Compound	Space group	Functional	DOS within ~0.2 eV of EF [states/eV per atom]
AuGaTe2	I4/mcm	DFT-PBEsol	0.579